Calculated properties

Calculations on the (10-11) surface of Ni$_6$MgGe$_6$ [No. 191] (11.4 Å slab) with HSE06 yield a density of states within about 0.2 eV of the Fermi level of 0.292 states/eV per atom.